Formula	Space group	Theory	Result
Cd₁₂Ge₁₇B₈O₅₈	P4̄	r2SCANh	conventional cell volume (95 atoms) 1046 Å³; volume per atom 11.01 Å³
intermetallic Sc₆Ru₇Ga₁₆	Fm3̄m	DFT-r2SCAN	conventional cell volume (Z = 4) 1875 Å³
copper bismuth zirconium sulfide CuBiZrS₄	Imma	SevenNet-0 (machine-learned potential)	conventional cell volume (Z = 4) 631.8 Å³
SrNi2O4	P21/m	r2SCAN+U	conventional cell volume 164.2 Å³; number of formula units Z 2; volume per atom 11.73 Å³
scandium hafnium nitride Sc₂Hf₂N	P4/mmm	DFT-r2SCAN	conventional cell volume (Z = 1) 92.55 Å³
C₁₃H₁₅IO₄	P1	r2SCAN+rVV10	conventional cell volume (Z = 2) 623.7 Å³
Cs₂TeS₂	Cmc2₁	DFT (LDA)	conventional cell volume 651.7 Å³; number of formula units Z 4
Ba2Cu4Zn5	C2/m	DFT-PBEsol	conventional cell volume (22 atoms) 430.7 Å³